Ti5RuIr4 (P4/mmm, No. 123) / DFT (r2SCAN) / interband ε2 at 0.5 eV: 61 / interband ε2 at 0.75 eV: 32 / interband ε2 at 1 eV: 23 / interband ε2 at 1.25 eV: 16 / interband ε2 at 1.5 eV: 15 / interband ε2 at 2 eV: 17